formula	space group	method	result
YbMnO4	I41/amd	r2SCAN+U	unit-cell volume (Z = 4) 303.4 Å³
KMg2AlSe4	I-42m	r2SCAN+rVV10	unit-cell volume (16 atoms) 417.3 Å³